Simulation summary

r2SCAN predicts that the (101) surface of CaLaMgZn [P4mm] (ending in La over Zn) has a work function of 2.75 eV.
r2SCAN gives the (011) surface of Ti4Sn [Imma] a work function of 4.07 eV.
r2SCAN gives the (101) surface plane of Zr2TiAg [P4/mmm] (terminated by a half-occupied layer of Ti over Zr) a work function of 3.61 eV.
PBEsol predicts that the (100) surface plane of Sr2Pd [I4/mcm] (7.4 Å slab) has a work function of 2.52 eV.
r2SCAN predicts that the (113) surface of Cu2HgGeTe2S2 [Fmm2] (ending in Te over Cu) has a work function of 4.84 eV.
r²SCAN+SOC gives the (010) surface of Sr3RuC4 [C2/m] (5.6 Å film) a work function of 3.37 eV.
HSE12s gives the (10-10) surface of ScHf2Rh4Zn [R-3m] (6.4 Å film) a work function of 3.63 eV.
r2SCAN gives the (110) surface plane of Pt7Cu [Fm-3m] (terminated by a half-occupied layer of Pt over Pt3Cu) a work function of 5.26 eV.
r2SCAN gives the (101) surface of TbCo4B4 [P42/nmc] (ending in half a plane of Tb2B2 over Co) a work function of 3.50 eV.
MS-PBEl gives the (100) surface plane of AuAg2Sn [I-4m2] (4.3 Å slab) a work function of 4.14 eV.
LDA gives the (11-20) surface of ZnMoN2 [P63/mmc] (5.8 Å film) a work function of 4.40 eV.
r2SCAN predicts that the (110) surface plane of LaNi2Al3 [Cmcm] (terminated by a half-occupied layer of Al over La) has a work function of 2.86 eV.
r2SCAN predicts that the (111) surface of TiW [Fd-3m] (ending in Ti over W) has a work function of 3.52 eV.
r²SCAN+rVV10 predicts that the (111) surface plane of CaGdMg2 [Fm-3m] has a work function of 2.93 eV.
r²SCAN+SOC predicts that the (100) surface plane of Sc4SbTe3 [I4/mmm] (5.8 Å slab) has a work function of 3.65 eV.
r2SCAN gives the (100) surface plane of PuB6 [Pm-3m] (terminated by a half-occupied layer of Pu over B) a work function of 3.64 eV.
r²SCAN+rVV10 gives the (10-1) surface plane of La4B4Br5 [C2/m] (terminated by Br over LaBr2) a work function of 3.20 eV.
r2SCAN gives the (100) surface plane of SrCuGe3 [I4mm] a work function of 3.71 eV.
HSE06 predicts that a free-standing 2D crystal of MnSeTe (remark: doubtful) has a work function of 4.86 eV.
r2SCAN predicts that the (0001) surface plane of Ba3Sc2HfO9 [P-3m1] (terminated by Sc over BaO3) has a work function of 2.56 eV.
BLYP predicts that the (100) surface plane of HfTi2C [Cmmm] (11.4 Å slab) has a work function of 3.13 eV.
r2SCAN predicts that the (001) surface plane of CeNiAl4 [Cmcm] (terminated by Al over Al and CeNiAl) has a work function of 4.24 eV.
r2SCAN gives the (100) surface plane of ScRh3C [Pm-3m] (terminated by Rh2C over ScRh) a work function of 5.32 eV.
r²SCAN+rVV10 gives the (102) surface plane of TaS3 [P21/m] a work function of 5.58 eV.